Simulation summary

r2SCAN+rVV10 with HSE06 band edges gives Au(001) on ZrO2(101) (tetragonal zirconia structure) an electron injection barrier of 1.98 eV. As measured, Au on ZrO2 has a Schottky barrier for electrons of 3.5 eV (ALD film on (100) Si, internal photoemission).
r2SCAN with HSE06 band edges gives silicon (110) with a hafnium monosilicide overlayer, with segregated Ge (remark: this method failed its lab check) an electron injection barrier of 0.35 eV and a hole injection barrier of 0.77 eV.
r2SCAN+rVV10 with HSE06 band edges gives 1L phosphorene in contact with zirconium silicon selenide (remark: this method failed a lab check: a barrier's change between two contacts, against spectra) an electron injection barrier of 0.95 eV and a hole injection barrier of 0.567 eV.
r2SCAN with HSE06 band edges gives PtGa2 on BeTe(001) (remark: this method failed a lab check: a barrier's change between two contacts on one III–V crystal; this method failed a lab check: a barrier's change between two nitrides or other such compounds on Si or Ge) an electron injection barrier of 1.67 eV and a hole injection barrier of 0.741 eV.